Computed values

rhombohedral MgNi2IrO6 in #146
functional: r2SCAN+U
total magnetic moment per formula unit: 1.0 μB

monoclinic Na2TiO3 in #14
functional: r2SCAN
total magnetic moment per formula unit: 0.00 μB

AgBiSBr2 in Cmcm
functional: r2SCAN+rVV10
total magnetic moment per formula unit: 0.00 μB

monoclinic AgGa3As2Se2 in #5
functional: r2SCAN
total magnetic moment per formula unit: 0.00 μB

triclinic Be2(NH3)B2N2F4 in #1
functional: r2SCAN+rVV10
total magnetic moment per formula unit: 0.00 μB

rhombohedral TiTaO3F3 in #146
functional: r2SCAN
total magnetic moment per formula unit: 0.00 μB

hexagonal Cr8B in #186
functional: r2SCAN
total magnetic moment per formula unit: 0.00 μB

tetragonal Ti2Co2IrPtAl2 in #115
functional: r2SCAN
total magnetic moment per formula unit: 0.12 μB

rhombohedral GdYPt2Sn2 in #160
functional: LAK
remark: another spin order may be lower
total magnetic moment per formula unit: 8.20 μB

hexagonal ScOsSi in #189
functional: PBE
total magnetic moment per formula unit: 0.00 μB

monoclinic gallium antimonate (GaSbO4) in #14
functional: HSE06
total magnetic moment per formula unit: 0.00 μB

CoPt5 in P4/mmm
functional: PBEsol
total magnetic moment per formula unit: 2.85 μB

rhombohedral FeCuSb2O6 in #146
functional: PBEsol
remark: doubtful: a reported test of magnetic order or of stability may not show what is said of it; another spin order may be lower
total magnetic moment per formula unit: 4.95 μB

orthorhombic MnCo3 in #65
functional: PBE
total magnetic moment per formula unit: 7.60 μB

orthorhombic Ba2CeGaS5 in #36
functional: r2SCAN+rVV10
total magnetic moment per formula unit: 0.00 μB

cubic VMoMnGe in #216
functional: TM
remark: not the ground state; doubtful
total magnetic moment per formula unit: 1.91 μB